* KZnBi2 [I4/mmm, no. 139]: r²SCAN+rVV10 density ρ 6.69 g/cm³, decomposition energy (negative if stable) 59 meV per atom, cohesive energy of the solid 2.14 eV atom⁻¹, density of states at the Fermi level 0.31 per eV per atom
* RbNiPdF5 [Amm2]: r²SCAN+U density ρ 5.09 g/cm³, decomposition energy (negative if stable) 72 meV per atom
* Lu2Co7 [R-3m, no. 166]: DFT-r2SCAN density ρ 10.18 g/cm³, cohesive energy of the solid 4.78 eV atom⁻¹
* Y2B3H [R-3m, no. 166]: DFT-r2SCAN density ρ 4.91 g/cm³, decomposition energy (negative if stable) 50 meV per atom, cohesive energy of the solid 5.48 eV atom⁻¹, density of states at the Fermi level 0.30 per eV per atom
* La3RhAu5 [Amm2, no. 38]: DFT-r2SCAN density ρ 11.50 g/cm³, decomposition energy (negative if stable) 34 meV per atom, cohesive energy of the solid 4.64 eV atom⁻¹, density of states at the Fermi level 0.60 per eV per atom
* Sr3Pd4Pt2Zn6 [I4/mmm]: r²SCAN+rVV10 density ρ 8.42 g/cm³, decomposition energy (negative if stable) 40 meV per atom, cohesive energy of the solid 3.68 eV atom⁻¹, density of states at the Fermi level 0.29 per eV per atom
* MnRhPt2 [P4/mmm]: r²SCAN+rVV10 density ρ 15.83 g/cm³, decomposition energy (negative if stable) 9 meV per atom, cohesive energy of the solid 5.82 eV atom⁻¹, density of states at the Fermi level 0.75 per eV per atom
* wadeite (K2ZrSi3O9): DFT-r2SCAN density ρ 3.10 g/cm³, decomposition energy (negative if stable) -9 meV per atom, cohesive energy of the solid 6.19 eV atom⁻¹; vs experimental value: density = 3.1 g/cm³ (wadeite, single crystal, natural mineral, minor Ti and Na)
* Pd3Bi2P [Cmc2_1, no. 36]: DFT-r2SCAN density ρ 10.74 g/cm³, decomposition energy (negative if stable) 42 meV per atom, cohesive energy of the solid 3.70 eV atom⁻¹, density of states at the Fermi level 0.37 per eV per atom
* MnAs [Fm-3m, no. 225]: DFT-r2SCAN density ρ 6.04 g/cm³, decomposition energy (negative if stable) 49 meV per atom, cohesive energy of the solid 3.45 eV atom⁻¹, density of states at the Fermi level 0.30 per eV per atom; vs experimental value: MnAs (hexagonal, P63/mmc): density = 6.2 g/cm³ (X-ray diffraction)
* Co2Al2Se2S3 [C2, no. 5]: DFT-r2SCAN density ρ 3.69 g/cm³, decomposition energy (negative if stable) 22 meV per atom, cohesive energy of the solid 4.21 eV atom⁻¹
* MnFeB [Fmmm], no spin: DFT-r2SCAN density ρ 7.97 g/cm³, cohesive energy of the solid 4.69 eV atom⁻¹, density of states at the Fermi level 0.78 per eV per atom
* Pd6CuPb [P4/mmm, no. 123]: DFT-r2SCAN density ρ 12.17 g/cm³, decomposition energy (negative if stable) 42 meV per atom, cohesive energy of the solid 4.06 eV atom⁻¹, density of states at the Fermi level 0.89 per eV per atom
* K2GeWO6 [Fm-3m, no. 225]: DFT-r2SCAN density ρ 6.30 g/cm³, decomposition energy (negative if stable) 107 meV per atom, cohesive energy of the solid 5.14 eV atom⁻¹
* LiWN2 [P6_3/mmc, no. 194]: DFT-PBE density ρ 9.11 g/cm³, decomposition energy (negative if stable) 53 meV per atom, cohesive energy of the solid 5.68 eV atom⁻¹, density of states at the Fermi level 0.64 per eV per atom
* Ti3Te4 [C2/m, no. 12]: DFT-PBE density ρ 6.40 g/cm³, decomposition energy (negative if stable) 32 meV per atom, cohesive energy of the solid 4.37 eV atom⁻¹, density of states at the Fermi level 0.86 per eV per atom